DFT results

FeCo2Ni2 in P-4m2, #115 was studied in DFT-r2SCAN, where its density equals 8.89 g/cm³, its energy above competing phases equals 27 meV/atom, its cohesive energy equals 4.76 eV/atom and its states at Fermi level equals 0.50 per eV per atom.